Simulation summary

Task: estimate the PBEsol result for monoclinic Zn2Ga3AlIn2 (space group C2/m).
Answer: volume of the unit cell 297.3 Å³ and number of formula units Z 2

Task: estimate the rev-vdW-DF2 result for Ga2Sb (space group P63/mmc).
Answer: volume of the unit cell 139.6 Å³ and number of formula units Z 2